With HISS, we obtain for tetragonal silver zinc indium oxide (AgZn2InO4) [#121] a unit cell volume (Z = 2) of 218.1 Å³.

Calculations on Ti2Ni-type Hf2Co with r2SCAN yield a unit cell volume of 1712 Å³ and a number of formula units Z of 32.